According to PBEsol, fcc hafnium metal has a calculated bandgap of 0.00 eV. As measured, Hf (phase not stated) has a band gap of 0 eV (a metal, no gap).

According to r2SCAN, ZrPS (No. 129) has a calculated bandgap of 0.00 eV.

According to PBE, Ti3SnS8 (P-3m1) has a calculated bandgap of 0.00 eV.

According to TPSS, dirubidium trisulfide (No. 36) (at the lattice parameters of K₂S₃) has a calculated bandgap of 1.54 eV.